Calculated properties

compound & space group & method & result \\
\hline
Mn2FeAl3 & C2/m, no. 12 & r2SCAN & ρ 5.03 g/cc; decomposition energy ΔEd (compound minus competing phases) 7 meV per atom; atomisation energy per atom 3.95 eV/atom; electronic density of states at the Fermi level N(EF) 0.57 per eV per atom \\
Cs3AuF2 & Pmc21, no. 26 & HSE06 & calculated smallest valence-to-conduction band separation at the same k-point 2.90 eV; calculated Eg (with SOC) 2.81 eV; calculated minimum vertical band gap in the presence of SOC 2.83 eV \\